Computed values

We ran HSE06 on trigonal Ca5Ta4O15 [P-3c1] and found that its unit cell volume (48 atoms) is 596.6 Å³.
When HfTiNi [Pnma] is calculated with SevenNet-l3i5 (machine-learned potential), the conventional cell volume (Z = 4) is 199.2 Å³.
We ran PBEsol on chalcopyrite CuInS2 [I-42d] and found that its volume of the conventional unit cell (Z = 4) is 332.5 Å³.
We ran r2SCAN on orthorhombic Sc2Rh5Te [Pbam] and found that its conventional cell volume is 249.3 Å³ and its number of formula units Z is 2.
We ran SevenNet-0 (machine-learned potential) on ST12 Si and found that its unit-cell volume (12 atoms) is 221.8 Å³.
When KEuP4O12 [P21] is calculated with r2SCAN, the unit cell volume is 485.6 Å³ and the number of formula units Z is 2.
When rhombohedral RbIBr2 [R-3m] is calculated with r2SCAN, the cell volume V (hexagonal axes) is 459.3 Å³ and the number of formula units Z is 3.
When orthorhombic TiW2Al6 [C222] is calculated with r2SCAN, the cell volume V is 280.4 Å³ and the number of formula units Z is 2.
When monoclinic In7GaP6As2 [Pm] is calculated with LDA, the unit cell volume is 394.3 Å³, the number of formula units Z is 1 and the volume per atom is 24.64 Å³.
We ran PBE on orthorhombic TaNb2N3 [Immm] and found that its conventional cell volume is 129.8 Å³ and its number of formula units Z is 2.
When trigonal Mn2Fe2Nb2O9 [P-3c1] is calculated with PBE+U, the volume of the conventional unit cell is 356.7 Å³ and the number of atoms in the cell is 30.
We ran HSE06 on Sr2CoNbO6 [Fm-3m] and found that its unit cell volume (40 atoms) is 464.4 Å³.
We ran PET-OMat-S (machine-learned potential) on rhombohedral Hf2Cu3Ga [R-3m] and found that its cell volume V (hexagonal axes) is 275.9 Å³, its number of formula units Z is 3 and its volume per atom is 15.33 Å³.
We ran r2SCAN on monoclinic MnAu4Zn [C2/m] and found that its unit cell volume (12 atoms) is 198.6 Å³ and its volume per atom is 16.55 Å³.
We ran r2SCAN+SOC on trigonal CsYSnCl6 [P312] and found that its unit cell volume is 341.4 Å³ and its number of atoms in the cell is 9.
We ran r2SCAN on Ta3Nb2Au2 [P-1] and found that its unit-cell volume (7 atoms) is 123.5 Å³ and its volume per atom is 17.64 Å³.
We ran HSE06+D3 on orthorhombic CaBiO2Cl [Pnma] and found that its unit cell volume (20 atoms) is 387.0 Å³.
When Ca2AgGa [Amm2] is calculated with PBE, the unit cell volume is 218.0 Å³ and the number of formula units Z is 2.
We ran PET-MAD-S 1.6 (machine-learned potential) on triclinic Cd2SnPbP3Sb [P1] and found that its unit-cell volume is 226.4 Å³, its number of formula units Z is 1 and its volume per atom is 28.30 Å³.
When trigonal TaWMo3P5 [P3m1] is calculated with PBEsol, the conventional cell volume (Z = 1) is 143.9 Å³.
When BaLa2O4 [Cmcm] is calculated with HSEsol, the unit-cell volume (Z = 4) is 498.9 Å³.
When InB2N2As [P3m1] is calculated with r2SCAN+D3(BJ), the conventional cell volume (Z = 1) is 64.31 Å³ and the volume per atom is 10.72 Å³.
We ran LDA on Sc2H2IBr3 [P3m1] and found that its unit cell volume (8 atoms) is 152.3 Å³.
We ran r2SCAN+rVV10 on orthorhombic YSc2O4 [Cmcm] and found that its volume of the conventional unit cell (Z = 4) is 329.3 Å³.
We ran rev-vdW-DF2 on hexagonal GeMgSeTe [P-6m2] and found that its cell volume V is 272.8 Å³, its number of atoms in the cell is 8 and its volume per atom is 34.10 Å³.
We ran PBE on rhombohedral CdZnS2 [R3m] and found that its unit cell volume (hexagonal axes) is 276.6 Å³, its number of formula units Z is 3 and its volume per atom is 23.05 Å³.
When cubic CoNiAl4O8 [F-43m] is calculated with PBEsol (remark: not the ground state), the cell volume (Z = 4) is 527.4 Å³.
We ran rev-vdW-DF2 on trigonal Ge2As2Te5 [P-3m1] and found that its cell volume is 247.9 Å³ and its number of atoms in the cell is 9.
We ran PBE on orthorhombic LaRuSn2 [Cmcm] and found that its volume of the conventional unit cell is 381.4 Å³ and its number of formula units Z is 4.
We ran MACE-MPA-0+D3(BJ) (machine-learned potential) on tetragonal Cs4Sr4AsPBi2 [I4mm] and found that its unit cell volume is 1022 Å³ and its number of formula units Z is 2.
When tetragonal RuIrCo3 [I4mm] is calculated with MACE-MPA-0 (machine-learned potential), the unit cell volume is 124.2 Å³, the number of formula units Z is 2 and the volume per atom is 12.42 Å³.
We ran AM05 on MgLa2CoAu [P4/mmm] and found that its unit-cell volume is 124.0 Å³, its number of atoms in the cell is 5 and its volume per atom is 24.80 Å³.